crystal & space group & functional & result \\
\hline
Mg8Ir2Au & C2/m & r2SCAN & formation enthalpy -0.36 eV atom⁻¹ \\
Ga₂SiS & I4̄2d & r2SCAN & convex hull distance ΔE_hull 51 meV/atom; cohesion energy 3.66 eV atom⁻¹; density ρ 3.85 g/cm³ \\